{"compound": "Ca₂Pd₂Ag intermetallic", "space_group": "C2/c, No. 15", "method": "DFT-r2SCAN", "main component V_zz of the EFG tensor at Ca [×10²¹ V/m²]": 1.87, "η_Q(Ca)": 0.35, "Ca quadrupolar coupling constant C_Q (absolute value) [MHz]": 1.85, "position of the highest-frequency peak in the calcium NQR spectrum [MHz]": 0.391, "main component V_zz of the EFG tensor at Pd [×10²¹ V/m²]": 11.7, "η_Q(Pd)": 0.82}
{"compound": "hafnium aluminum carbide (Hf₄AlC₂)", "space_group": "Cmcm, No. 63", "method": "DFT-r2SCAN", "main component V_zz of the EFG tensor at Al [×10²¹ V/m²]": 1.37, "η_Q(Al)": 0.16, "Al quadrupolar coupling constant C_Q (absolute value) [MHz]": 4.84, "position of the highest-frequency peak in the aluminum NQR spectrum [MHz]": 1.45, "main component V_zz of the EFG tensor at C [×10²¹ V/m²]": -0.39, "η_Q(C)": 0.94}
{"compound": "FrCuPuTe3", "space_group": "Cmcm", "method": "r2SCAN+rVV10", "main component V_zz of the EFG tensor at Fr [×10²¹ V/m²]": 11.9, "η_Q(Fr)": 0.70, "main component V_zz of the EFG tensor at Cu [×10²¹ V/m²]": -0.127, "η_Q(Cu)": 0.72, "Cu quadrupolar coupling constant C_Q (absolute value) [MHz]": 0.675, "position of the highest-frequency peak in the copper NQR spectrum [MHz]": 0.366}
{"compound": "InSiS₃", "space_group": "C2/m, No. 12", "method": "r2SCAN+rVV10", "main component V_zz of the EFG tensor at In [×10²¹ V/m²]": -14.6, "η_Q(In)": 0.10, "In quadrupolar coupling constant C_Q (absolute value) [MHz]": 272, "position of the highest-frequency peak in the indium NQR spectrum [MHz]": 45.4, "main component V_zz of the EFG tensor at Si [×10²¹ V/m²]": -0.83, "η_Q(Si)": 0.17}
{"compound": "AgZn8", "space_group": "I4/mmm", "method": "DFT-r2SCAN", "main component V_zz of the EFG tensor at Ag [×10²¹ V/m²]": 0.55, "η_Q(Ag)": 0.00}
{"compound": "NiMnAsO₆", "space_group": "P3̄1c, No. 163", "method": "r2SCAN+U", "main component V_zz of the EFG tensor at Ni [×10²¹ V/m²]": 0.13, "η_Q(Ni)": 0.00, "Ni quadrupolar coupling constant C_Q (absolute value) [MHz]": 0.493, "position of the highest-frequency peak in the nickel NQR spectrum [MHz]": 0.247, "main component V_zz of the EFG tensor at Mn [×10²¹ V/m²]": 1.50, "η_Q(Mn)": 0.00}
{"compound": "MnCO₃", "space_group": "P2/c, No. 13", "method": "r2SCAN+U", "main component V_zz of the EFG tensor at Mn [×10²¹ V/m²]": 2.38, "η_Q(Mn)": 0.86, "Mn quadrupolar coupling constant C_Q (absolute value) [MHz]": 19.0, "position of the highest-frequency peak in the manganese NQR spectrum [MHz]": 5.15, "main component V_zz of the EFG tensor at C [×10²¹ V/m²]": 2.93, "η_Q(C)": 0.03}
{"compound": "RbWOBr4", "space_group": "C2/m", "method": "r2SCAN+U+rVV10", "main component V_zz of the EFG tensor at O [×10²¹ V/m²]": 1.14, "η_Q(O)": 0.48, "O quadrupolar coupling constant C_Q (absolute value) [MHz]": 0.707, "position of the highest-frequency peak in the oxygen NQR spectrum [MHz]": 0.203}
{"compound": "cobalt palladium selenide (CoPdSe₄)", "space_group": "P2₁/c, No. 14", "method": "DFT-r2SCAN", "main component V_zz of the EFG tensor at Co [×10²¹ V/m²]": -1.29, "η_Q(Co)": 0.91, "Co quadrupolar coupling constant C_Q (absolute value) [MHz]": 13.1, "position of the highest-frequency peak in the cobalt NQR spectrum [MHz]": 2.56}
{"compound": "La₈SiP₃Cl₄", "space_group": "R3̄m, No. 166", "method": "r2SCAN+rVV10", "main component V_zz of the EFG tensor at Si [×10²¹ V/m²]": 0.91, "η_Q(Si)": 0.00, "main component V_zz of the EFG tensor at P [×10²¹ V/m²]": 1.28, "η_Q(P)": 0.19}
{"compound": "high-pressure hexagonal Li₂CO₃", "method": "DFT-r2SCAN", "main component V_zz of the EFG tensor at O [×10²¹ V/m²]": -12.7, "η_Q(O)": 0.99, "O quadrupolar coupling constant C_Q (absolute value) [MHz]": 7.84, "position of the highest-frequency peak in the oxygen NQR spectrum [MHz]": 2.08}
{"compound": "CdAl₄Sb₄S", "space_group": "R3m, No. 160", "method": "r2SCAN+rVV10", "main component V_zz of the EFG tensor at Cd [×10²¹ V/m²]": -6.66, "η_Q(Cd)": 0.00, "main component V_zz of the EFG tensor at S [×10²¹ V/m²]": 0.22, "η_Q(S)": 0.00, "S quadrupolar coupling constant C_Q (absolute value) [MHz]": 0.366, "position of the highest-frequency peak in the sulfur NQR spectrum [MHz]": 0.183}
{"compound": "Ca2ScPd3", "space_group": "P4/mmm", "method": "DFT-r2SCAN", "main component V_zz of the EFG tensor at Ca [×10²¹ V/m²]": -1.36, "η_Q(Ca)": 0.00, "Ca quadrupolar coupling constant C_Q (absolute value) [MHz]": 1.34, "position of the highest-frequency peak in the calcium NQR spectrum [MHz]": 0.288, "main component V_zz of the EFG tensor at Sc [×10²¹ V/m²]": 1.18, "η_Q(Sc)": 0.00}
{"compound": "zinc nickel vanadium oxide (ZnNiVO₄)", "space_group": "Imma, No. 74", "method": "r2SCAN+U", "main component V_zz of the EFG tensor at Zn [×10²¹ V/m²]": -1.26, "η_Q(Zn)": 0.74, "Zn quadrupolar coupling constant C_Q (absolute value) [MHz]": 3.71, "position of the highest-frequency peak in the zinc NQR spectrum [MHz]": 1.03, "main component V_zz of the EFG tensor at Ni [×10²¹ V/m²]": 0.82, "η_Q(Ni)": 0.76}
{"compound": "ZrTeS", "space_group": "P3m1", "method": "r2SCAN+rVV10", "main component V_zz of the EFG tensor at S [×10²¹ V/m²]": 0.76, "η_Q(S)": 0.00, "S quadrupolar coupling constant C_Q (absolute value) [MHz]": 1.28, "position of the highest-frequency peak in the sulfur NQR spectrum [MHz]": 0.641}
{"compound": "BaAgTeSe₃", "space_group": "P2₁/m, No. 11", "method": "r2SCAN+rVV10", "main component V_zz of the EFG tensor at Te [×10²¹ V/m²]": -48.3, "η_Q(Te)": 0.42}
{"compound": "zinc gallium vanadium oxide (Zn₂GaV₃O₁₁)", "space_group": "P1̄, No. 2", "method": "DFT-r2SCAN", "main component V_zz of the EFG tensor at Ga [×10²¹ V/m²]": -3.91, "η_Q(Ga)": 0.46, "Ga quadrupolar coupling constant C_Q (absolute value) [MHz]": 16.2, "position of the highest-frequency peak in the gallium NQR spectrum [MHz]": 8.37}
{"compound": "KUO₃Br", "space_group": "Cmcm, No. 63", "method": "DFT-r2SCAN", "main component V_zz of the EFG tensor at Br [×10²¹ V/m²]": -11.4, "η_Q(Br)": 0.06, "Br quadrupolar coupling constant C_Q (absolute value) [MHz]": 85.0, "position of the highest-frequency peak in the bromine NQR spectrum [MHz]": 42.5}
{"compound": "C₁₁H₁₃NO₃", "space_group": "P1̄, No. 2", "method": "r2SCAN+rVV10", "main component V_zz of the EFG tensor at N [×10²¹ V/m²]": -7.57, "η_Q(N)": 0.33, "N quadrupolar coupling constant C_Q (absolute value) [MHz]": 3.74, "position of the highest-frequency peak in the nitrogen NQR spectrum [MHz]": 3.11}
{"compound": "sodium hafnium fluoride (Na₆HfF₁₂)", "space_group": "P1̄, No. 2", "method": "DFT-r2SCAN", "main component V_zz of the EFG tensor at Hf [×10²¹ V/m²]": 17.6, "η_Q(Hf)": 0.57, "Hf quadrupolar coupling constant C_Q (absolute value) [MHz]": 1434, "position of the highest-frequency peak in the hafnium NQR spectrum [MHz]": 297}
{"compound": "PbSO₄", "space_group": "Pnma, No. 62", "method": "DFT-r2SCAN", "main component V_zz of the EFG tensor at Pb [×10²¹ V/m²]": -2.74, "η_Q(Pb)": 0.40, "main component V_zz of the EFG tensor at S [×10²¹ V/m²]": 1.24, "η_Q(S)": 0.88, "S quadrupolar coupling constant C_Q (absolute value) [MHz]": 2.09, "position of the highest-frequency peak in the sulfur NQR spectrum [MHz]": 1.17}
{"compound": "AgGaSn2", "space_group": "P4/mmm", "method": "DFT-r2SCAN", "main component V_zz of the EFG tensor at Ag [×10²¹ V/m²]": -0.56, "η_Q(Ag)": 0.00, "main component V_zz of the EFG tensor at Ga [×10²¹ V/m²]": -0.96, "η_Q(Ga)": 0.00, "Ga quadrupolar coupling constant C_Q (absolute value) [MHz]": 3.96, "position of the highest-frequency peak in the gallium NQR spectrum [MHz]": 1.98}
{"compound": "CuTi4S8", "space_group": "F-43m", "method": "DFT-r2SCAN", "main component V_zz of the EFG tensor at Cu [×10²¹ V/m²]": 0.00, "main component V_zz of the EFG tensor at Ti [×10²¹ V/m²]": 1.60, "η_Q(Ti)": 0.00, "Ti quadrupolar coupling constant C_Q (absolute value) [MHz]": 9.58, "position of the highest-frequency peak in the titanium NQR spectrum [MHz]": 2.05}
{"compound": "CsPoF₆", "space_group": "R3̄m, No. 166", "method": "DFT-r2SCAN", "main component V_zz of the EFG tensor at Cs [×10²¹ V/m²]": 5.54, "η_Q(Cs)": 0.00, "Cs quadrupolar coupling constant C_Q (absolute value) [MHz]": 0.459, "position of the highest-frequency peak in the cesium NQR spectrum [MHz]": 0.098, "main component V_zz of the EFG tensor at Po [×10²¹ V/m²]": -4.72, "η_Q(Po)": 0.00}
{"compound": "actinium copper cobalt oxide (Ac₃Cu₂CoO₉)", "space_group": "P3̄m1, No. 164", "method": "r2SCAN+U", "main component V_zz of the EFG tensor at Cu [×10²¹ V/m²]": -4.44, "η_Q(Cu)": 0.02, "Cu quadrupolar coupling constant C_Q (absolute value) [MHz]": 23.6, "position of the highest-frequency peak in the copper NQR spectrum [MHz]": 11.8, "main component V_zz of the EFG tensor at Co [×10²¹ V/m²]": 10.6, "η_Q(Co)": 0.48}
{"compound": "MgAl₄ intermetallic", "space_group": "Immm, No. 71", "method": "DFT-r2SCAN", "main component V_zz of the EFG tensor at Mg [×10²¹ V/m²]": 0.25, "η_Q(Mg)": 0.53, "Mg quadrupolar coupling constant C_Q (absolute value) [MHz]": 1.23, "position of the highest-frequency peak in the magnesium NQR spectrum [MHz]": 0.350}
{"compound": "cesium cadmium oxide (Cs₂CdO₂)", "space_group": "C2/m, No. 12", "method": "r2SCAN+rVV10", "main component V_zz of the EFG tensor at Cd [×10²¹ V/m²]": -30.0, "η_Q(Cd)": 0.98}
{"compound": "Ca2PbSi3O9", "space_group": "P-1", "method": "DFT-r2SCAN", "main component V_zz of the EFG tensor at Pb [×10²¹ V/m²]": -21.5, "η_Q(Pb)": 0.85}
{"compound": "dysprosium cobalt germanide (DyCo₂Ge₂)", "space_group": "I4/mmm, No. 139", "method": "DFT-r2SCAN", "main component V_zz of the EFG tensor at Co [×10²¹ V/m²]": 2.20, "η_Q(Co)": 0.93, "Co quadrupolar coupling constant C_Q (absolute value) [MHz]": 22.4, "position of the highest-frequency peak in the cobalt NQR spectrum [MHz]": 4.35, "main component V_zz of the EFG tensor at Ge [×10²¹ V/m²]": 7.89, "η_Q(Ge)": 0.07}
{"compound": "TiRhGa intermetallic", "space_group": "P6̄2m, No. 189", "method": "DFT-r2SCAN", "main component V_zz of the EFG tensor at Ti [×10²¹ V/m²]": -1.28, "η_Q(Ti)": 0.18, "Ti quadrupolar coupling constant C_Q (absolute value) [MHz]": 7.67, "position of the highest-frequency peak in the titanium NQR spectrum [MHz]": 1.64, "main component V_zz of the EFG tensor at Ga [×10²¹ V/m²]": 8.07, "η_Q(Ga)": 0.06}
{"compound": "lithium nickel chloride (Li₂NiCl₅)", "space_group": "Cmcm, No. 63", "method": "r2SCAN+U+rVV10", "main component V_zz of the EFG tensor at Li [×10²¹ V/m²]": -0.088, "η_Q(Li)": 0.92, "Li quadrupolar coupling constant C_Q (absolute value) [MHz]": 0.085, "position of the highest-frequency peak in the lithium NQR spectrum [MHz]": 0.048, "main component V_zz of the EFG tensor at Ni [×10²¹ V/m²]": 1.83, "η_Q(Ni)": 0.04}
{"compound": "La3Ru2Ga3", "space_group": "C2/m", "method": "DFT-r2SCAN", "main component V_zz of the EFG tensor at Ru [×10²¹ V/m²]": 17.9, "η_Q(Ru)": 0.71, "Ru quadrupolar coupling constant C_Q (absolute value) [MHz]": 199, "position of the highest-frequency peak in the ruthenium NQR spectrum [MHz]": 55.2}